Calculated properties

| crystal | space group | case | theory | result |
|---|---|---|---|---|
| orthorhombic CdZnGeO4 | Cmcm | Hg substituting for Cd, sublattice concentration 1/4 | hybrid DFT (HSE06) | a-axis length 6.077 Å; b-axis lattice constant 9.244 Å; length of lattice vector c 6.326 Å; mean dopant-site bond length (CN = 6) 2.358 Å; volume change per atom 1.106 % |
| trigonal ordered ZnSe0.125Te0.875 | P3m1 | - | hybrid DFT (HSE06) | a-axis length 4.301 Å; length of lattice vector c 28.26 Å; ρ 5.485 g/cc; nearest-neighbor distance averaged over all atoms 2.622 Å; shortest Zn nearest-neighbour distance 2.478 Å; first-shell Zn bond distance (max.) 2.670 Å |